DFT results

With DFT-r2SCAN, we obtain for tetragonal Ca4Pt (I41/amd) a resistivity times mean free path along worst axis of 29.8 ×10⁻¹⁶ Ω m².
With DFT-r2SCAN, we obtain for Hf2V3Ir (R-3m) a resistivity times mean free path along worst axis of 23.4 ×10⁻¹⁶ Ω m².
Calculations on Mg3Rh2Ag (Cmmm) with DFT-r2SCAN yield a resistivity times mean free path along worst axis of 24.1 ×10⁻¹⁶ Ω m².
Calculations on tetragonal Bi2TaTi4 (I4/mcm) with DFT-r2SCAN yield a resistivity times mean free path along worst axis of 51.3 ×10⁻¹⁶ Ω m² and a spin polarisation of current of -13 %.
Calculations on tetragonal NiPd2Zn5 (I4/mmm) with DFT-r2SCAN yield a resistivity times mean free path along worst axis of 9.78 ×10⁻¹⁶ Ω m².
Calculations on tetragonal CInTiZr2 (P4/mmm) with DFT-r2SCAN yield a resistivity times mean free path along worst axis of 23.0 ×10⁻¹⁶ Ω m² and a spin polarisation of current of -49 %.
Calculations on monoclinic BaPt3Sr5 (P2/m) with DFT-r2SCAN yield a resistivity times mean free path along worst axis of 121 ×10⁻¹⁶ Ω m².
Calculations on orthorhombic Ca5La (Amm2) with DFT-r2SCAN yield a resistivity times mean free path along worst axis of 86.5 ×10⁻¹⁶ Ω m² and a spin polarisation of current of 6 %.
Calculations on hexagonal GeSiSr2Zn2 (P-6m2) with DFT-r2SCAN yield a resistivity times mean free path along worst axis of 236 ×10⁻¹⁶ Ω m².
With DFT-r2SCAN, we obtain for tetragonal InRh2Ti2 (P4/mbm) a resistivity times mean free path along worst axis of 13.8 ×10⁻¹⁶ Ω m².
With DFT-r2SCAN, we obtain for La3MgNi8 (R3m) a resistivity times mean free path along worst axis of 55.0 ×10⁻¹⁶ Ω m².
With DFT-r2SCAN, we obtain for tetragonal Ca2Rh3RuSi4 (P-4m2) a resistivity times mean free path along worst axis of 19.1 ×10⁻¹⁶ Ω m².